Simulation summary

* MoNiCu [P6̄m2]: r2SCAN compression modulus 236 GPa
* SmBr₃ [Cmcm]: r²SCAN+rVV10 compression modulus 26 GPa
* BiInMoO₆ [P3̄1c]: r2SCAN compression modulus 133 GPa
* Ti₈Mg₃Cd [C2/m]: PET-MAD-S 1.6 (machine-learned potential) compression modulus 79 GPa